Calculated properties

r2SCAN+rVV10 predicts that I4/mmm TiAl3(112) on Cmcm BaPdS2(010) (remark: this method failed a lab check: work of separation) has a work of separation of 1.01 J/m².

r2SCAN+rVV10 gives P4$_{1}$2$_{1}$2 Ti$_{5}$Si$_{4}$ (001) grown on Pmn2$_{1}$ AgCd$_{2}$GaS$_{4}$ (100) (remark: this method failed a lab check: work of separation) a work of separation of 2.03 J/m².

r2SCAN+rVV10 gives Pnma Ca$_{3}$AsN (110) grown on P$\bar{3}$m1 Pd$_{3}$P$_{2}$S$_{8}$ (0001) a work of separation of 1.14 J/m², a shortest distance across of 2.37 Å and an interface dipole of -2.61 eV.

r2SCAN+rVV10 gives Fm$\bar{3}$m Au (111) grown on Fm$\bar{3}$m MgO (100), coincidence cell 2 (remark: this method failed a lab check: work of separation) a work of separation of 0.746 J/m².

r2SCAN+rVV10 gives Fm$\bar{3}$m Al (110) grown on I$\bar{4}$2d CuAlSe$_{2}$ (110) (remark: this method failed a lab check: work of separation) a work of separation of 0.867 J/m².

r2SCAN+rVV10 predicts that I41/amd Sn(100) on Fd-3m LiGa(111), fit 2 has a work of separation of 1.10 J/m², a shortest distance across of 2.74 Å and a contact potential of 1.16 eV.

r2SCAN+rVV10 predicts that Fm$\bar{3}$m Au (100) grown on Fm$\bar{3}$m ErSb (100) has a work of separation of 1.81 J/m², a shortest distance across of 2.66 Å and a contact potential of 1.02 eV.

r2SCAN+rVV10 gives Pnma MoO3(100) on P4/nmm LaCuOS(102) a work of separation of 0.87 J/m², a shortest distance across of 2.47 Å and an interface dipole of 2.39 eV.